DFT results

Q: What does MACE-MPA-0 (machine-learned potential) give for In2Ge2O7 (P43212, tetragonal)?
A: The cell volume V is 552.7 Å³ and the number of formula units Z is 4.

Q: What does GGA-PBEsol give for TaZnCd2In3 (C2/m, monoclinic)?
A: The volume of the conventional unit cell (Z = 2) is 297.3 Å³.

Q: What does GGA-PBEsol give for MgPb2SnSe4 (P2/m, monoclinic)?
A: The unit cell volume is 207.3 Å³ and the number of formula units Z is 1.

Q: What does SevenNet-0 (machine-learned potential) give for BaCaMg2 (C2/m, monoclinic)?
A: The cell volume is 290.8 Å³ and the number of formula units Z is 2.

Q: What does r2SCAN meta-GGA give for NbP (I41md, tetragonal)?
A: The cell volume (Z = 4) is 128.9 Å³.

Q: What does CAM-B3LYP give for Mg3PN3 (P63/mmc, hexagonal)?
A: The unit cell volume is 178.4 Å³ and the number of formula units Z is 2.

Q: What does GFN1-xTB (tight binding) give for Mo4S7Se (P3m1) (remark: doubtful: it relaxed to a cell whose proportions differ from the given one's by over 8%)?
A: The unit cell volume is 218.3 Å³ and the number of formula units Z is 1.

Task: estimate the HSE06 hybrid DFT result for Ti5Al (Cmmm).
Answer: conventional cell volume 201.5 Å³ and number of atoms in the cell 12

Q: What does r2SCAN meta-GGA give for NbTiSi2 (Pmn21, orthorhombic)?
A: The unit cell volume (8 atoms) is 120.1 Å³.

Task: estimate the PET-OMat-S (machine-learned potential) result for CoPdNi6Ge4Si4 (Cm, monoclinic).
Answer: unit cell volume (32 atoms) 422.3 Å³

Q: What does SevenNet-l3i5 (machine-learned potential) give for MoIrNiZn (I-4m2, tetragonal)?
A: The cell volume V (8 atoms) is 108.6 Å³ and the volume per atom is 13.57 Å³.

Task: estimate the PBEsol+U result for chalcopyrite CuAlTe2.
Answer: unit-cell volume 432.9 Å³, number of formula units Z 4 and volume per atom 27.05 Å³

Q: What does DFT-LDA give for Cr2NiAu (P4/mmm, tetragonal)?
A: The cell volume V is 49.07 Å³ and the number of formula units Z is 1.

Q: What does MACE-MPA-0 (machine-learned potential) give for HgBa2Ca2Cu3O8 (P4/mmm, tetragonal)?
A: The unit cell volume (Z = 1) is 247.4 Å³.

Q: What does r2SCAN meta-GGA give for Ba4CaGe (P4/nmm, tetragonal)?
A: The unit-cell volume (12 atoms) is 592.9 Å³ and the volume per atom is 49.41 Å³.

Task: estimate the MACE-MPA-0 (machine-learned potential) result for AuRhO2 (P63/mmc, hexagonal).
Answer: cell volume (Z = 2) 104.8 Å³ and volume per atom 13.10 Å³